Simulation summary

MACE-MPA-0 (machine-learned potential) predicts that CsVCl6 (C2/m, #12) (remark: doubtful: it relaxed to a cell whose proportions differ from the given one's by over 8%) has a unit cell volume (Z = 2) of 538.0 Å³. r2SCAN meta-GGA gives FeVO3 (P63/mmc) a unit cell volume (Z = 2) of 104.3 Å³ and a volume per atom of 10.43 Å³. rev-vdW-DF2 predicts that MgSe2 (P-3m1) has a unit cell volume of 67.56 Å³, a number of formula units Z of 1 and a volume per atom of 22.52 Å³. HSE06 hybrid DFT gives Cs2PdF3Cl (Amm2, #38) a unit cell volume (Z = 2) of 383.3 Å³.